First-principles data

r²SCAN predicts that Rh₃Sm₂Ge₅ (space group #72) has an avg. Bader charge (Sm) of 1.60 e, an avg. Bader charge (Rh) of -0.84 e and an avg. Bader charge (Ge) of -0.14 e.